Calculations on HfO2 with a Ca3Mo metal gate with r²SCAN with HSE06 band edges (remark: a learned potential made the glass; doubtful) yield a p-type Schottky barrier of 4.59 eV.
Calculations on ZrO2 with a Mn3Ni metal gate with r²SCAN with HSE06 band edges (remark: a learned potential made the glass; doubtful) yield a p-type Schottky barrier of 3.628 eV.
Calculations on ZrO2 with a crystalline Mo3TiC4 metal gate with r²SCAN with HSE06 band edges (remark: a learned potential made the glass; doubtful) yield a p-type Schottky barrier of 3.75 eV.
With r²SCAN with HSE06 band edges, we obtain for Al2O3 with a crystalline Pt3W metal gate, with 4.5 O/nm² at the interface (remark: a learned potential made the glass; doubtful) a p-type Schottky barrier of 2.526 eV.
With r²SCAN with hybrid band edges, we obtain for amorphous Sc0.8Y0.2O1.5 on GaN (remark: a learned potential made the glass) a hole barrier from GaN into Sc0.8Y0.2O1.5 of 1.034 eV.
Calculations on Al2O3 with a largely disordered BaTa metal gate, with 2 O/nm² at the interface with r²SCAN with HSE06 band edges (remark: a learned potential made the glass; doubtful) yield a p-type Schottky barrier of 5.259 eV.
Calculations on ZrO2 with an Os metal gate with r²SCAN with HSE06 band edges (remark: a learned potential made the glass; doubtful) yield a p-type Schottky barrier of 3.45 eV.
Calculations on SiO2 with a Rh3Sn metal gate with r²SCAN with HSE06 band edges (remark: a learned potential made the glass; doubtful) yield a p-type Schottky barrier of 4.75 eV.
With r²SCAN with HSE06 band edges, we obtain for SiO2 with an Ir3Cr metal gate (remark: a learned potential made the glass; doubtful) a p-type Schottky barrier of 4.59 eV.
Calculations on crystalline Ta3Lu on amorphous ZrO2 with r²SCAN with HSE06 band edges (remark: a learned potential made the glass; doubtful) yield a p-type Schottky barrier of 4.268 eV.
With r²SCAN with HSE06 band edges, we obtain for AuRu on amorphous HfO2 (remark: a learned potential made the glass; doubtful) a p-type Schottky barrier of 3.105 eV.
With r²SCAN with HSE06 band edges, we obtain for Al2O3 with a crystalline Ta3Os metal gate, with 7 O/nm² at the interface (remark: a learned potential made the glass; doubtful) a p-type Schottky barrier of 3.703 eV.